{"compound": "Sr2Zn2O2TeSe", "space_group": "P3m1, trigonal", "method": "DFT-r2SCAN", "distance to the next valence band [eV]": 0.00}
{"compound": "CrGePO", "space_group": "P4/nmm", "method": "DFT-r2SCAN", "largest spin moment within a sphere [μB]": 2.93}
{"compound": "ZrNb2Ge2", "space_group": "P4/mbm", "method": "DFT-r2SCAN", "volume [Å³/atom]": 18}
{"compound": "ZrW2 (100)/TiP2S6 (100) interface", "method": "r²SCAN+rVV10 with HSE06 band edges", "remark": "this method failed a lab check: a barrier's change between two metals on one substrate", "electron barrier [eV]": 0.648, "hole barrier [eV]": 1.68}
{"compound": "lanthanum rhodium antimonide LaRh5Sb2", "space_group": "Immm, orthorhombic", "method": "DFT-r2SCAN", "electrons per atom (filled shells, La 5d)": 2.1, "band centre from the Fermi level (filled shells, La 5d) [eV]": -2.40, "electrons per atom (filled shells, La 4f)": 0.2, "band centre from the Fermi level (filled shells, La 4f) [eV]": -1.56, "electrons per atom (filled shells, Rh 4d)": 8.4, "band centre from the Fermi level (filled shells, Rh 4d) [eV]": -2.34}
{"compound": "RbLaTiS4", "space_group": "P21/m", "method": "DFT-HSE06", "computed band gap [eV]": 3.1}
{"compound": "Sr2(CN2)ICl", "space_group": "Cm, monoclinic", "method": "DFT-HSE06", "computed least direct gap [eV]": 5.41, "computed band gap with spin-orbit coupling [eV]": 5.16, "computed least direct gap with spin-orbit coupling [eV]": 5.26}
{"compound": "Mg2AgAu4In intermetallic", "space_group": "R-3m, rhombohedral", "method": "DFT-r2SCAN", "plasma frequency [eV]": 7.54, "rms Fermi velocity [×10⁵ m/s]": 12.8, "resistivity times mean free path [×10⁻¹⁶ Ω m²]": 11.5, "lowest plasma frequency [eV]": 7.13, "highest plasma frequency [eV]": 7.74, "resistivity times mean free path along best axis [×10⁻¹⁶ Ω m²]": 10.8}
{"compound": "TiMnRhIr", "space_group": "F-43m", "method": "DFT-r2SCAN", "mean Bader charge (Ti) [e]": 1.59, "mean Bader charge (Mn) [e]": 0.82, "mean Bader charge (Rh) [e]": -0.89, "mean Bader charge (Ir) [e]": -1.52}
{"compound": "La9Y2Sc", "space_group": "P4/mmm", "method": "DFT-r2SCAN", "bulk modulus [GPa]": 26}
{"compound": "amorphous In88Zn12 oxide", "method": "r²SCAN+rVV10", "remark": "a learned potential made the glass; this method failed its lab check; its conductivities tend to be low", "Allen-Feldman thermal conductivity at 300 K [W/(m K)]": 0.810, "thermal diffusivity at 300 K [mm²/s]": 0.321}
{"compound": "KNa2P3O9", "space_group": "P-1, triclinic", "system": "K(i)", "method": "r²SCAN with HSE06 band edges", "unpaired electrons (charge +1)": 0.00, "unpaired electrons (charge 0)": 1}
{"compound": "BaSrCa intermetallic", "space_group": "Fmm2, orthorhombic", "method": "DFT-r2SCAN", "density [g/cm³]": 2.64}
{"compound": "Ba2PbBr3I3", "space_group": "P3", "method": "EV93", "hole mass (harmonic mean over directions) [m_e]": 1.773}
{"compound": "TiCuGa", "space_group": "Cmcm", "method": "DFT-r2SCAN", "interband ε2 (0.5 eV)": 33, "interband ε2 (0.75 eV)": 35, "interband ε2 (1 eV)": 28, "interband ε2 (1.25 eV)": 26, "interband ε2 (1.5 eV)": 24, "interband ε2 (2 eV)": 25}
{"compound": "C20H18B2N2O12", "space_group": "P-1, triclinic", "method": "r²SCAN+rVV10", "mean Bader basin volume (C) [Å³]": 9.4, "mean Bader basin volume (H) [Å³]": 3.8, "mean Bader basin volume (B) [Å³]": 1.9, "mean Bader basin volume (O) [Å³]": 16.7, "mean Bader basin volume (N) [Å³]": 12.6}
{"compound": "sodium magnesium neptunium nitride Na4MgNp3N8", "space_group": "R-3m, rhombohedral", "method": "DFT-r2SCAN", "nearest neighbours (Np–N) [Å]": 2.15, "nearest neighbours (Mg–N) [Å]": 2.34, "nearest neighbours (Na–N) [Å]": 2.53}
{"compound": "Fe4PtNi intermetallic", "space_group": "P6/mmm, hexagonal", "system": "+1% biaxial strain parallel to (0001)", "method": "PBEsol+DMFT", "computed band gap [eV]": 0.0}
{"compound": "CaCo2O4", "space_group": "Pnma", "system": "Cl on O's site, site 4c at 0.3 0.25 0.85", "method": "r²SCAN with HSE06 band edges", "remark": "further charges may be stable", "zero phonon line (hole capture at charge 0) [eV]": 2.42, "relaxation energy (hole capture at charge 0) [eV]": 0.29, "mean phonon energy (hole capture at charge 0) [meV]": 56, "emission peak if radiative (hole capture at charge 0) [eV]": 2.14}
{"compound": "calcium palladium oxide Ca2PdO3", "space_group": "Immm, orthorhombic", "method": "DFT-r2SCAN", "gap slope with pressure [meV/GPa]": 1.5, "computed gap slope with log volume [eV]": -0.18, "computed least direct gap slope with log volume [eV]": -1.42, "hydrostatic bulk modulus [GPa]": 116}
{"compound": "NaLiBa2H6", "space_group": "Fm-3m", "method": "DFT-r2SCAN", "field gradient Vzz (Na) [×10²¹ V/m²]": 0.00, "field gradient Vzz (Li) [×10²¹ V/m²]": 0.00, "field gradient Vzz (Ba) [×10²¹ V/m²]": 0.00, "field gradient Vzz (H) [×10²¹ V/m²]": 0.168, "field gradient's asymmetry (H)": 0.00, "quadrupole coupling size (H) [MHz]": 0.012}
{"compound": "calcium tin ruthenium oxide CaSnRuO6", "space_group": "P-31c, trigonal", "method": "DFT-r2SCAN", "rms displacement at 298 K (O, c) [Å]": 0.098, "rms displacement at 298 K (O, perpendicular to c) [Å]": 0.090}
{"compound": "Au3Ni4In2 intermetallic", "space_group": "C2/m, monoclinic", "system": "-2% biaxial strain parallel to (001)", "method": "DFT-r2SCAN", "density of states within about 0.2 eV of the Fermi level [states/eV per atom]": 0.429, "energy relative to the unstrained cell [meV/atom]": 8.820, "mean in-plane stress, positive in tension [GPa]": -4.874}
{"compound": "silver bismuth indium sulfide AgBi2InS5", "space_group": "Cmc21, orthorhombic", "method": "DFT-r2SCAN", "mean Bader basin volume (Ag) [Å³]": 21.5, "mean Bader basin volume (Bi) [Å³]": 24.4, "mean Bader basin volume (In) [Å³]": 16.0, "mean Bader basin volume (S) [Å³]": 26.9}
{"compound": "Na3BN2", "space_group": "P21/c", "method": "DFT-r2SCAN", "distance to the next valence band [eV]": 0.00}
{"compound": "cesium potassium cadmium antimonide CsKCd2Sb2", "space_group": "P-3m1, trigonal", "system": "(11-20) face, 7.2 Å thick film", "method": "HISS", "surface ionization energy [eV]": 4.2}
{"compound": "Ga2Si2O7", "space_group": "C2/c, monoclinic", "method": "DD-r²SCANH with spin-orbit coupling", "computed band gap [eV]": 8.1}
{"compound": "niobium oxide NbO", "space_group": "Pm-3m, cubic", "system": "(100) face, NbO2-terminated, with Nb2O beneath", "method": "DFT-r2SCAN", "work function [eV]": 3.0}
{"compound": "MgZnSi2P4", "space_group": "I-4", "system": "(110) surface, ending in P over ZnSi, from the bulk band edges", "method": "DFT-r2SCAN", "surface electron affinity [eV]": 4.3}
{"compound": "nickel platinum boride Ni3Pt2B2", "space_group": "C2/m, monoclinic", "method": "DFT-r2SCAN", "volume [Å³/atom]": 10}
{"compound": "KB21H18", "space_group": "C2", "method": "DFT-r2SCAN", "electron Frohlich coupling": 8.40, "mean longitudinal polar phonon [meV]": 14}
{"compound": "AgSeO4", "space_group": "C2/c, monoclinic", "method": "DFT-r2SCAN", "nearest neighbours (Se–O) [Å]": 1.66, "nearest neighbours (Ag–O) [Å]": 2.14}